Computed values

DFT (r2SCAN) predicts that Ca3SiO5 [P4/ncc] has a volume of the unit cell (36 atoms) of 475.6 Å³. DFT (PBEsol) predicts that Mn1 Mo1 P2 [P6₃/mmc, no. 194] has a volume of the unit cell (8 atoms) of 104.6 Å³.